compound; symmetry; system; theory; remark; result
NaMnP; P4/nmm, no. 129; for T = 600 K; r2SCAN; -; "lattice thermal conductivity (k_L) 2.8 W m⁻¹ K⁻¹; κ_L (isotopically pure) 2.8 W m⁻¹ K⁻¹; polycrystalline lattice thermal conductivity (100 nm grain size) 2.2 W m⁻¹ K⁻¹; thermal diffusivity due to phonons 1.3 mm²/s; constant-volume volumetric heat capacity ρc_v 2.17 MJ/(m³ K); C_v-weighted anharmonic phonon linewidth as % of frequency 4.3"
α-Al2O3; R-3c; C on O's site next to Zr on Al's site; HSE06; "C_O–Zr_Al(-3) has rearranged away from the named sites; the host may rearrange around C_O–Zr_Al(-3); shallow levels aren't counted"; lower limit of the stable charge-state range -3 e
AgSbSeS; R3m, no. 160; -; r2SCAN shifted to the HSE06 gap + spin-orbit coupling; -; "calculated energy difference ΔE (absorption onset minus band gap) 0.26 eV; optical absorption edge at 10 μm⁻¹ (direct transitions only) 1.92 eV; α_dir(589 nm) 13 per μm; ideal solar cell efficiency η (thickness L = 0.5 μm, direct absorption) 23.2 %"
SrAl2H2; P-3m1, no. 164; -; r2SCAN; -; "C11 122 GPa; C12 27.1 GPa; C13 19.2 GPa; C33 58.3 GPa; C44 40.0 GPa; C14 -7.9 GPa"
P-3m1 MgCl2(0001)/Immm K2PtS2(011) junction; -; -; r2SCAN+rVV10; -; "ideal work of separation 0.210 J m⁻²; smallest cross-interface atomic separation 3.21 Å; dipole-induced potential shift at the interface -0.0908 eV"
Hf3TiO8; P-1; -; r2SCAN; -; mean atomic volume 11.1 A^3/atom
In3SiCP2N; Pm, no. 6; -; HSE06; -; calculated E_g 0.60 eV
high-temperature monoclinic BiPO4; -; -; r2SCAN; -; "hole band mass in a direction inclined at 9° to [001] 0.56 m₀; b-axis hole mass m_h,b 0.80 m₀; effective hole mass along a direction tilted 9° from the normal to the b–c plane 2.9 m₀"
AsTeS2; P1, no. 1; -; r2SCAN+rVV10; -; "hole DOS mass m_dh 1.7 m₀; valence band effective density of states N_v at 300 K 5.8e+19 cm⁻³; VB1–VB2 splitting 0.39 eV"
NaTl2US4; P2/m, no. 10; -; HSE06; -; calculated E_g 1.53 eV
La3RhAl3Ge2; P-62m; -; PET-MAD-S 1.6 (machine-learned potential); -; minimum optical phonon frequency ω_min at the Γ point (imaginary modes negative) 79.41 cm-1
NH4Ni(HCO2)Cl2; C2/c, no. 15; -; r2SCAN+U+rVV10; -; electron band mass 5.50 m₀